When VNbO4 [Cmmm] is calculated with PBEsol (remark: other calculations of this phase find no net moment), the net magnetic moment per formula unit is 1.79 μB.
We ran LDA on Ni7Mg [Fm-3m] and found that its total magnetic moment is 2.83 μB/formula unit.
When LiPt2Al [P2_1] is calculated with r²SCAN, the total magnetic moment is 0.00 μB per formula unit.
We ran PBE on LuBi2FeO6 [R3] (remark: another spin order may be lower) and found that its total magnetic moment is 5.0 μB per formula unit.
When Cd3In2Se6 [R3] is calculated with r²SCAN+rVV10, the magnetic moment is 0.00 μB per formula unit.
We ran r²SCAN on GaAl6 [Pbcm] and found that its total magnetic moment is 0.00 μB per formula unit.
When Ag3Pd3O8 [R-3m] is calculated with r²SCAN, the total magnetic moment is 1.00 μB per formula unit.
When NbO2F [I-4] is calculated with r²SCAN, the net magnetic moment is 0.00 μB per formula unit.
When BiMnO5 [C2/c] is calculated with r²SCAN+rVV10, the magnetic moment is 0.00 μB/formula unit.
We ran r²SCAN on ZrTa5C2 [P4mm] and found that its magnetic moment is 0.00 μB per formula unit.
When NaMnB2O5 [C2/c] is calculated with r²SCAN, the net magnetic moment per formula unit is 0.00 μB.
When GdOs4Sb12 [Im-3] is calculated with r²SCAN (remark: the magnetic order is undecided), the magnetic moment per formula unit is 6.60 μB.
We ran r²SCAN on NiCl3 [R-3c] and found that its magnetic moment is 1.00 μB per formula unit.
When sudburyite (PdSb) [P63/mmc] is calculated with PBE, the total spin moment per formula unit is 0.00 μB.
We ran r²SCAN on BaCd2V2O8 [R-3] and found that its net moment is 0.00 μB per formula unit.
When CrSBr [Pmmn] is calculated with r²SCAN (remark: the magnetic order is undecided), the total magnetic moment is 3.0 μB/formula unit.